| Crystal | Symmetry | Functional | Remark | Result |
|---|---|---|---|---|
| Al4 Ca2 Ir1 Pt3 | P-4m2, #115 | r²SCAN | - | resistivity × MFP, worst axis 24.8 ×10⁻¹⁶ Ω m² |
| ZrO2(210) (polar orthorhombic hafnia type)–Nb(110) interface | - | r²SCAN+rVV10 | - | interface distance d_int 1.40 Å |
| CoSi2(111) (Fm-3m) on Pd2Si(0001) (P-62m) | - | r²SCAN+rVV10 | - | work of separation (WoS) 2.93 J/m²; shortest nearest-neighbor distance across the interface 2.41 Å; interfacial contact potential 0.70 eV |
| glassy titanium yttrium oxide (Y/(Ti+Y) = 0.36) | - | r²SCAN+rVV10 | a learned potential made the glass | volumetric mass density 4.52 g/cm^3 |